PuCu₂K₃Cl₉ [C2/m] | r2SCAN+U+rVV10 | energy above hull: 59 meV/atom | states at Fermi level: 0.29 per eV per atom | unenhanced Sommerfeld coefficient: 10.3 mJ/(mol K²) | density: 3.46 g/cm³ | formation energy with spin-orbit coupling: -1.769 eV/atom
VRu2Si [Fm-3m], at 2.5 GPa | PBEsol+DMFT (remark: not the ground state) | electronic heat capacity coefficient γ: 14.756 mJ/(mol K²)
Al₂Au₃PdZr₂ [P3m1] | r²SCAN | energy above hull: 49 meV/atom | cohesive energy: 4.80 eV/atom | states at Fermi level: 0.49 per eV per atom | unenhanced Sommerfeld coefficient: 9.20 mJ/(mol K²) | density: 10.71 g/cm³ | formation energy with spin-orbit coupling: -0.712 eV/atom
Ru₂ZrSc [P4/mmm] | r²SCAN | energy above hull: 0.0 meV/atom | cohesive energy: 6.28 eV/atom | states at Fermi level: 0.35 per eV per atom | unenhanced Sommerfeld coefficient: 3.32 mJ/(mol K²) | density: 8.36 g/cm³